First-principles data

r2SCAN meta-GGA run on AlN(0001)–TaCo2Ga interface finished: energy per unit interface area = 2.80 J m-2
r2SCAN+rVV10 run on rhodium monophosphide [Pbca] finished: D_calc = 7.54 g/cc, cohesive energy (E_coh) = 5.29 eV atom⁻¹, density of states at the Fermi level = 0.275 per eV per atom
HSE06 hybrid DFT run on NiSn [P63/mmc], uniaxial strain ε = -1.5% along [0001] finished: lowest zone-centre optic mode frequency (negative when imaginary) = 136.9 cm⁻¹
r2SCAN with HSE06's shift run on Zr0.95La0.05O1.975 glass (remark: a learned potential made the glass) finished: calculated E_Tauc = 5.016 eV, index of refraction at 633 nm = 2.202
r2SCAN meta-GGA run on Sc3VO7 [C2221] (remark: signs depend on the cell's orientation) finished: NLO coefficient d14 = 2.44 pm/V
r2SCAN meta-GGA run on MgZrHg2 [P4/mmm] finished: CIE 1976 lightness = 78, a* value = -2, b* (CIELAB color) = -3, chroma in the CIE L*a*b* colour space = 3
OFR2 run on Fr2LuAgI2Br4 [I4/mmm] (remark: doubtful: the cell and its end members may not have kept one structure) finished: enthalpy of mixing ΔH_mix from the Fm-3m end members Fr2LuAgBr6 and Fr2LuAgI6 = 6.832 meV per atom
r2SCAN+U+rVV10 run on cesium trichlorocobaltate(II) [P63/mmc] finished: highest lattice vibrational frequency = 279 cm⁻¹, phonon band centre = 142 cm⁻¹, Debye temperature from the mean lattice vibrational frequency = 272 K, largest phonon DOS gap = 0 cm⁻¹, ZPVE = 26.3 meV per atom, specific heat cv at 298 K = 0.399 J g⁻¹ K⁻¹
r2SCAN meta-GGA run on BaCuPaS4 [P21/m] finished: band gap Eg neglecting spin-orbit coupling (r2SCAN) = 0.82 eV
r2SCAN meta-GGA run on Y3Ir2Si [Pnma] finished: density of states at the Fermi energy = 0.71 per eV per atom
DFT-LDA run on VMoP2 [P-3m1] finished: calculated energy gap = 0.00 eV
r2SCAN, for the best-conducting or the mean polarisation run on Zr3Mn4Ge4 [Immm] (remark: above a zero of ε1 at 0.81 eV that is too damped to count) finished: energy of the lowest-lying plasmon mode for the most conducting or the mean polarization = 17.76 eV
r2SCAN+rVV10 run on Ba2MnHfSe5 [Cmc21], at 600 kelvin finished: frequency below which phonons contribute 50% of κL = 30 cm⁻¹, frequency below which phonons contribute 90% of κL = 86 cm⁻¹
r2SCAN+rVV10 run on Rb3Ca2CuCl9 [C2/m] finished: electron effective mass = 7.20 m0
an estimate of Ce³⁺'s light (r2SCAN+U ΔSCF and a learned potential's force constants, scaled to measurement) run on lithium strontium orthosilicate [Ama2] finished: estimated Ce³⁺ 5d→4f emission energy = 3.23 eV
r2SCAN+U run on Sr4LaMn5O13 [Pm] finished: modulus of rigidity = 80.7 GPa, Young's modulus = 202 GPa, Poisson's coefficient ν = 0.25, D_calc = 5.60 g/cc, bulk modulus = 132 GPa, AU = 0.14
PBEsol+DMFT run on LuScTi4Co6 [I4/mmm], external pressure of 7.5 GPa finished: highest long-lived on-site d-electron moment in the paramagnetic (PM) phase = 0.351 Bohr magnetons, max. instantaneous d moment = 1.614 Bohr magnetons, QP mass enhancement = 1.515
r2SCAN meta-GGA run on Pd2Au3Sn8 [P2/m] finished: number of 4d electrons per palladium atom in filled states = 9.3, occupied Pd 4d band center relative to the Fermi level = -3.64 eV, number of 5d electrons per gold atom in filled states = 9.6, occupied Au 5d band center relative to the Fermi level = -5.23 eV, number of 5s electrons per tin atom in filled states = 1.6, occupied Sn 5s band center relative to the Fermi level = -7.06 eV
r2SCAN+rVV10 with HSE06 band edges run on monoclinic Pt6Si5(001) on top of cubic ZrO2(111) (remark: this method failed a lab check: a barrier's change between two metals on one substrate) finished: barrier height ΦBn = 1.81 eV, barrier height ΦBp = 3.19 eV
r2SCAN meta-GGA run on Ag2ScAlO4 [P2/m], superlattice with 1/1 periodicity finished: calculated energy gap = 2.05 eV
r2SCAN meta-GGA run on SrPt2P [P6222] finished: density of states at the Fermi energy = 0.41 per eV per atom
PET-OMat-S (machine-learned potential) run on NbCo4Pt [F-43m], (001) biaxial strain, ε∥ = +3%, ε⊥ = 0 finished: ΔE vs. the undeformed cell = 29.54 meV per atom, average of the two in-plane principal stresses (tension taken as positive) = 11.90 GPa
r2SCAN meta-GGA run on Y2Rh2Zn [Immm] finished: modulus of rigidity = 35.5 GPa, Young's modulus = 96.4 GPa, Poisson's coefficient ν = 0.36, D_calc = 7.54 g/cc, bulk modulus = 112 GPa, AU = 0.83
r2SCAN meta-GGA run on ScMg2Zr2 [I4/mmm] finished: EFG asymmetry (Zr) = 0.00, Zr quadrupolar coupling constant CQ (absolute value) = 6.66 MHz, highest zero-field quadrupole resonance frequency of the Zr nuclei = 2.00 MHz
r2SCAN meta-GGA run on beta-TiPt, (310) surface, top layer TiPt, then TiPt finished: surface energy γ = 1.66 J m-2
r2SCAN meta-GGA run on Zr2MnIr [P4/mmm] finished: magnetic moment = 0.54 μ_B/atom
r2SCAN meta-GGA run on Cr2GaC [R3m] finished: average volume of chromium atoms by Bader partitioning = 9.9 Å^3, average volume of gallium atoms by Bader partitioning = 16.1 Å^3, average volume of carbon atoms by Bader partitioning = 9.7 Å^3
r2SCAN meta-GGA run on BiInO2 [P63/mmc] finished: Bi 6s projected DOS at the Fermi level (states/eV per Bi atom) = 0.029, Bi 6p projected DOS at the Fermi level (states/eV per Bi atom) = 0.38, In 5s projected DOS at the Fermi level (states/eV per In atom) = 0.024, In 5p projected DOS at the Fermi level (states/eV per In atom) = 0.010, O 2p projected DOS at the Fermi level (states/eV per O atom) = 0.027
r2SCAN meta-GGA run on distrontium rhodate [I4/mmm] finished: bare Drude plasma energy = 2.77 eV, lowest principal unscreened plasma frequency = 0.16 eV, first (lowest) plasmon energy = 1.30 eV, optical transparency window width ΔE above the plasmon = 0.16 eV, solar absorptance of an opaque sample = 71 %, T_vis of a 10 nm film = 72 %
r2SCAN meta-GGA run on Ba3GeO5 [I4/mcm] finished: percent change in lattice parameter a per 1% change in volume = 0.41, linear strain along c (%) per 1% increase in volume = 0.19
r2SCAN meta-GGA run on ScMgPd2 [P4/mmm] finished: dimensionless electron–phonon coupling (EPC) strength λ = 0.24, proportion of the total e-ph coupling strength λ carried by the three lowest-lying branches = 52 %, superconducting Tc = 0.00 K, Tc^aniso = 0.00 K, electronic specific heat coefficient γ including electron-phonon enhancement = 4.9 mJ/(K² mol of formula units), DOS at EF summed over both spin channels = 0.42 per eV per atom
PET-OMat-S (machine-learned potential) run on Pb3Zn3S2Te4 [P4mm] finished: volume = 29.1 Å3/atom